optB88-vdW gives WSTe (P3m1) a cell volume V of 67.29 Å³ and a number of formula units Z of 1.